{"formula": "HoTiGe", "sg": "P4/nmm", "xc": "DFT-r2SCAN", "NN Ti–Ge separation [Å]": 2.75, "NN Ho–Ge separation [Å]": 2.95}
{"formula": "ZnSiAsP", "sg": "#9", "xc": "DFT-r2SCAN", "electron Fröhlich parameter α_e": 0.157, "electron polaron stabilization energy [meV]": 6.9, "m*_pol (electron) [mₑ]": 0.37, "hole Fröhlich parameter α_h": 0.143, "hole polaron stabilization energy [meV]": 6.2}
{"formula": "Ama2 Sr2GeSe4 (010) grown on P2/c ScNbO4 (110)", "xc": "r2SCAN+rVV10 with HSE06 band edges", "VBO (Sr2GeSe4 − ScNbO4) [eV]": 2.95, "CBO (Sr2GeSe4 − ScNbO4) [eV]": 0.451}
{"formula": "RhBi2AgO6", "sg": "#146", "xc": "r2SCAN shifted to the HSE06 gap", "long-wavelength index of refraction": 3.63, "ion-clamped dielectric constant": 13.2, "refractive index n (λ = 589 nm)": 2.08, "birefringence Δn at long wavelengths": 0.657, "Δn(589 nm)": 0.445, "direct absorption edge (α = 1 μm⁻¹) [eV]": 0.94}
{"formula": "GaCaSrSi", "sg": "#38", "case": "neutral silicon-on-gallium antisite defect, 28-atom cell", "xc": "DFT-PBEsol", "DOS within ~0.4 eV of E_F [states/eV per atom]": 0.419}
{"formula": "PdY2 (100) surface", "sg": "#62", "case": "outermost layer a half layer of Y, subsurface Y and, on the other side, outermost layer a half layer of Y, subsurface Y and Pd", "xc": "DFT-r2SCAN", "averaged surface energy E_surf [J m⁻²]": 1.22, "mean direction-averaged surface stress (tensile positive) [N/m]": 1.8}
{"formula": "CoCaSi", "sg": "#129", "xc": "DFT-r2SCAN", "remark": "doubtful: it includes the strain energy of another functional's geometry", "heat of formation [eV/atom]": -0.5}
{"formula": "GaS", "sg": "R-3m", "case": "Hg substituting for Ga, 1 in 14", "xc": "r2SCAN+D3(BJ)", "a [Å]": 3.626, "unit cell dimension c [Å]": 22.84, "⟨d_NN⟩ (dopant site, 4-fold coordination) [Å]": 2.560, "volume change per atom [%]": 0.400}
{"formula": "CuC2N3", "sg": "#63", "xc": "r2SCAN+rVV10", "average self-force constant of Cu [N/m]": 184, "average self-force constant of C [N/m]": 946, "average self-force constant of N [N/m]": 670}
{"formula": "pyrochlore Pt2Bi2O7", "case": "oxygen vacancy, site 8a at 0.12 0.12 0.12", "xc": "DD-RSH-CAM", "remark": "further charges may be stable", "(+1/+2) charge transition level above the VBM [eV]": 1.91, "(+1/+2) charge transition level below the CBM [eV]": 0.55}
{"formula": "Ga2BeGeN4", "sg": "#31", "xc": "DFT-r2SCAN", "incompressibility [GPa]": 200}
{"formula": "Sc5SbSe5", "sg": "#8", "xc": "DFT-r2SCAN", "cell volume per atom [Å³ per atom]": 23}